Rh3Li2NaO6 (space group C2/m) / rSCAN (remark: doubtful: it includes the strain energy of another functional's geometry) / energy of mixing from NaRhO2 and LiRhO2 in the R-3m structure: 14.77 meV/atom